Computed values

## Rb2NaZrOF5 (space group I4mm, #107)
r²SCAN results
O-site V_zz: -4.44 ×10²¹ V/m²
(V_xx − V_yy)/V_zz at the O site: 0.00
unsigned quadrupole coupling constant (QCC) of O: 2.75 MHz
max. NQR freq. (O): 0.825 MHz

## C16H19BrO3 (space group P-1, #2)
r2SCAN+rVV10 results
Br-site V_zz: 73.4 ×10²¹ V/m²
(V_xx − V_yy)/V_zz at the Br site: 0.09
unsigned quadrupole coupling constant (QCC) of Br: 548 MHz
max. NQR freq. (Br): 274 MHz

## C12H14MnN4O14 (space group P-1, #2)
r2SCAN+U+rVV10 results
Mn-site V_zz: -4.30 ×10²¹ V/m²
(V_xx − V_yy)/V_zz at the Mn site: 0.88
unsigned quadrupole coupling constant (QCC) of Mn: 34.3 MHz
max. NQR freq. (Mn): 9.27 MHz

## scandium magnesium carbide (Sc3MgC) (space group C2/m, #12)
r²SCAN results
Mg-site V_zz: 0.45 ×10²¹ V/m²
(V_xx − V_yy)/V_zz at the Mg site: 0.63
unsigned quadrupole coupling constant (QCC) of Mg: 2.14 MHz
max. NQR freq. (Mg): 0.603 MHz
C-site V_zz: 0.59 ×10²¹ V/m²
(V_xx − V_yy)/V_zz at the C site: 0.31

## barium bromate (Ba(BrO3)2) (space group C2/c, #15)
r²SCAN results
Ba-site V_zz: 6.57 ×10²¹ V/m²
(V_xx − V_yy)/V_zz at the Ba site: 0.72
unsigned quadrupole coupling constant (QCC) of Ba: 37.5 MHz
max. NQR freq. (Ba): 20.3 MHz
Br-site V_zz: -46.0 ×10²¹ V/m²
(V_xx − V_yy)/V_zz at the Br site: 0.02

## lanthanum platinum telluride (La2PtTe) (space group R-3m, #166)
r2SCAN+rVV10 results
La-site V_zz: -6.84 ×10²¹ V/m²
(V_xx − V_yy)/V_zz at the La site: 0.00
unsigned quadrupole coupling constant (QCC) of La: 34.1 MHz
max. NQR freq. (La): 7.31 MHz
Te-site V_zz: 3.67 ×10²¹ V/m²
(V_xx − V_yy)/V_zz at the Te site: 0.00

## cadmium zinc oxide (Cd2ZnO3) (space group Imm2, #44)
r²SCAN results
Cd-site V_zz: -2.17 ×10²¹ V/m²
(V_xx − V_yy)/V_zz at the Cd site: 0.86
Zn-site V_zz: 1.79 ×10²¹ V/m²
(V_xx − V_yy)/V_zz at the Zn site: 0.58
unsigned quadrupole coupling constant (QCC) of Zn: 5.27 MHz
max. NQR freq. (Zn): 1.50 MHz

## intermetallic Rb2PdBi2 (space group Cmcm, #63)
r2SCAN+rVV10 results
Bi-site V_zz: 55.6 ×10²¹ V/m²
(V_xx − V_yy)/V_zz at the Bi site: 0.04
unsigned quadrupole coupling constant (QCC) of Bi: 568 MHz
max. NQR freq. (Bi): 94.6 MHz

## intermetallic Ba5Rh3 (space group P63/mcm, #193)
r²SCAN results
Rh-site V_zz: -3.39 ×10²¹ V/m²
(V_xx − V_yy)/V_zz at the Rh site: 0.12

## lanthanum indium antimonide (La2InSb) (space group Cmcm, #63)
r2SCAN+rVV10 results
In-site V_zz: -9.87 ×10²¹ V/m²
(V_xx − V_yy)/V_zz at the In site: 0.62
unsigned quadrupole coupling constant (QCC) of In: 184 MHz
max. NQR freq. (In): 29.7 MHz
Sb-site V_zz: -3.84 ×10²¹ V/m²
(V_xx − V_yy)/V_zz at the Sb site: 0.10

## manganese vanadium oxide (Mn5VO12) (space group C2/m, #12)
r2SCAN+U+rVV10 results
V-site V_zz: 7.69 ×10²¹ V/m²
(V_xx − V_yy)/V_zz at the V site: 0.02
unsigned quadrupole coupling constant (QCC) of V: 9.67 MHz
max. NQR freq. (V): 2.07 MHz

## Fr3Ca2I2Cl5 (space group I4/mmm, #139)
r2SCAN+rVV10 results
Ca-site V_zz: 0.131 ×10²¹ V/m²
(V_xx − V_yy)/V_zz at the Ca site: 0.00
unsigned quadrupole coupling constant (QCC) of Ca: 0.129 MHz
max. NQR freq. (Ca): 0.028 MHz
I-site V_zz: 7.95 ×10²¹ V/m²
(V_xx − V_yy)/V_zz at the I site: 0.00

## C24H10Br2F8N4 (space group P-1, #2)
r2SCAN+rVV10 results
Br-site V_zz: 88.1 ×10²¹ V/m²
(V_xx − V_yy)/V_zz at the Br site: 0.13
unsigned quadrupole coupling constant (QCC) of Br: 657 MHz
max. NQR freq. (Br): 330 MHz

## K2NaV5O14·5H2O (space group P-1, #2)
r²SCAN results
Na-site V_zz: -0.77 ×10²¹ V/m²
(V_xx − V_yy)/V_zz at the Na site: 0.17
unsigned quadrupole coupling constant (QCC) of Na: 1.94 MHz
max. NQR freq. (Na): 0.976 MHz

## calcium manganese oxide (CaMn4O6) (space group P21, #4)
r2SCAN+U results
Ca-site V_zz: 3.60 ×10²¹ V/m²
(V_xx − V_yy)/V_zz at the Ca site: 0.96
unsigned quadrupole coupling constant (QCC) of Ca: 3.55 MHz
max. NQR freq. (Ca): 0.685 MHz

## RbPbLaCl6 (space group P-31c)
r2SCAN+rVV10 results
La-site V_zz: 2.97 ×10²¹ V/m²
(V_xx − V_yy)/V_zz at the La site: 0.00
unsigned quadrupole coupling constant (QCC) of La: 14.8 MHz
max. NQR freq. (La): 3.17 MHz
Cl-site V_zz: 3.71 ×10²¹ V/m²
(V_xx − V_yy)/V_zz at the Cl site: 0.98